Computed values

Al3As2Sb (P31m) (on the lattice of Ga3As2Sb) was studied in HSE, where its theoretical direct gap E_g,dir equals 1.591 eV. NS2 (P-1, no. 2) (at 4.5 GPa) was studied in rVV10, where its compression modulus equals 55 GPa. PdZrTe2 (P3m1, no. 156) was studied in r2SCAN+rVV10, where its V_zz(Zr) equals 3.01 ×10²¹ V/m², its Zr quadrupolar asymmetry parameter η_Q equals 0.00, its magnitude of the Zr quadrupole coupling constant equals 12.8 MHz and its maximum zirconium nuclear quadrupole resonance (NQR) frequency equals 3.85 MHz. Within r²SCAN, epsilon-Ag3Sn is found to have a V_zz(Sn) of 0.99 ×10²¹ V/m² and a Sn quadrupolar asymmetry parameter η_Q of 0.28. Within GGA-PBEsol, the (11-2) surface of CoNi7Si8 (P-1) (no spin) is found to have a surface energy γ of 2.21 J/m2. Sr2TiO4 (strontium orthotitanate) (P2_1/c, no. 14) was studied in r²SCAN, where its elastic constant C11 equals 138 GPa, its elastic constant C12 equals 44.6 GPa, its elastic constant C13 equals 58.7 GPa, its elastic constant C22 equals 175 GPa, its elastic constant C23 equals 53.8 GPa and its elastic constant C33 equals 141 GPa. Ti3Ag2NiGaAl2 (Amm2, no. 38) was studied in r²SCAN, where its average volume per atom equals 15.5 Å³ per atom. Within r²SCAN, Mn4CN (P-6m2) is found to have a compression modulus of 103 GPa. Within HSE, p-type conduction in RbSmSe2 (R-3m, no. 166) is found to have a Seebeck coefficient (1e+18 cm⁻³ doping, 900 K) of 691 μV K⁻¹, a Seebeck coefficient (1e+19 cm⁻³ doping, 900 K) of 493 μV K⁻¹, a Seebeck coefficient (1e+20 cm⁻³ doping, 900 K) of 298 μV K⁻¹ and a Seebeck coefficient (1e+21 cm⁻³ doping, 900 K) of 135 μV K⁻¹. La4SbSe3 (Cmmm, no. 65) was studied in r2SCAN+rVV10, where its density of states at the Fermi level with spin-orbit coupling equals 0.49 per eV per atom. GaGeBr (Cmcm, no. 63) was studied in HSE, where its theoretical smallest valence-to-conduction band separation at the same k-point equals 0.93 eV and its theoretical E_g^SOC equals 0.93 eV. Within r2SCAN+rVV10 with HSE06 band edges, the sulfur vacancy in BPS4 (boron thiophosphate) (I222, no. 23) (remark: further charges may be stable) is found to have a PL FWHM (300 K, electron capture, initial charge +1) of 0.50 eV. Ag2HfSe3 (C2/m) (at 3 GPa) was studied in GGA-PBEsol, where its directional harmonic mean hole mass ⟨1/m_h*⟩⁻¹ equals 0.603 m_e. The (011) facet of Cu3(AsO4)2 (copper arsenate) (P-1, no. 2) (Cu-terminated, with O beneath) was studied in r²SCAN, where its magnetization integrated within the sphere around each topmost Cu atom equals 0.60 μB. Within r²SCAN, Mg3Al2N4 (C2/c, no. 15) (at 600 K) is found to have a third-order anharmonic force in classically sampled thermal configurations as a percent of the harmonic force of 18, a 100 × τ_4ph⁻¹/τ_total⁻¹ for heat-carrying modes of 17 and a percentage contribution of tunneling to thermal conductivity of 27. Ag2CdSiTe3S (Cm, no. 8) was studied in HSE, where its theoretical band gap equals 1.19 eV.